| Compound | Symmetry | Case | Theory | Remark | Result | measured |
|---|---|---|---|---|---|---|
| Ag2Ca6Rh | No. 189 | - | r²SCAN | metallic, and in good metals electrons carry most of the heat | Wiedemann–Franz electronic thermal conductivity at 300 K 29 W/m·K; bulk/shear modulus ratio 2.16; longitudinal speed of sound 3.94 km/s; transverse sound velocity 2.11 km/s; Debye-averaged speed of sound 2.35 km/s; Debye temperature θ_D 230 K; minimum lattice thermal conductivity κ_min 0.49 W/m·K | - |
| La14Ti12O45 | P-3 | - | r2SCANh | - | theoretical E_g (with SOC) 3.90 eV; mass density 6.18 g/cc; decomposition energy ΔE_d (compound minus competing phases) 35 meV atom⁻¹ | - |
| As2MgO6 | No. 162 | (0001) slab | r²SCAN | - | γ_surf 1.07 J m⁻² | - |
| EuO8P2Rh | No. 12 | - | HSE06 | - | theoretical energy band gap 0.42 eV | - |
| PbV2O6 | C2/m | - | r2SCAN+rVV10 | - | V_zz(Pb) 7.56 ×10²¹ V/m²; Pb quadrupolar asymmetry parameter η_Q 0.17 | - |
| K2TiF6 | P63mc | holes | r2SCAN+SOC | The holes are so heavy that they may hop rather than move in bands, which the calculation assumes | absolute Seebeck coefficient S(T = 900 K) at doping level N = 1e+18 cm⁻³ 928 μV/K; absolute Seebeck coefficient S(T = 900 K) at doping level N = 1e+19 cm⁻³ 730 μV/K; absolute Seebeck coefficient S(T = 900 K) at doping level N = 1e+20 cm⁻³ 532 μV/K; absolute Seebeck coefficient S(T = 900 K) at doping level N = 1e+21 cm⁻³ 334 μV/K | - |
| Ca2O16Zr7 | No. 148 | at 300 K | r²SCAN | - | κ_L along a in a single 100 nm grain 3.6 W/m·K; κ_L along b in a single 100 nm grain 3.6 W/m·K; single-grain lattice thermal conductivity κ_l (c axis, 100 nm grain) 3.3 W/m·K | - |
| Pd3Sn2Te2 | P21/c | 119Sn Mössbauer spectrum | r²SCAN | - | isomer shift at Sn nuclei (CaSnO3 or SnO2 standard) 2.32 mm/s; tin quadrupole splitting Δ -1.95 mm/s; V_zz(Sn) 23.1 ×10²¹ V/m²; Sn quadrupolar asymmetry parameter η_Q 0.33 | - |
| NaGe3P3 | Pmc21 | electrons | r2SCAN+SOC | - | absolute Seebeck coefficient S(T = 300 K) at doping level N = 1e+18 cm⁻³ -375 μV/K; absolute Seebeck coefficient S(T = 300 K) at doping level N = 1e+19 cm⁻³ -188 μV/K; absolute Seebeck coefficient S(T = 300 K) at doping level N = 1e+20 cm⁻³ -57 μV/K; absolute Seebeck coefficient S(T = 300 K) at doping level N = 1e+21 cm⁻³ -67 μV/K | - |
| dolomite C2CaMgO6 | No. 148 | - | r2SCAN, Reuss's bound, as under hydrostatic pressure | - | compression modulus 95 GPa | bulk modulus = 94.9 GPa (dolomite) |
| La2SbN | P4/nmm | 121Sb Mössbauer spectrum | r2SCAN+rVV10 | - | Sb IS vs. InSb 1.23 mm/s; signed quadrupole coupling constant (QCC) of Sb 0.33 mm/s; V_zz(Sb) -0.75 ×10²¹ V/m²; Sb quadrupolar asymmetry parameter η_Q 0.00 | - |
| AsKNiO4 | No. 148 | - | r2SCAN+U | - | net magnetic moment μ 0.00 μB per atom | - |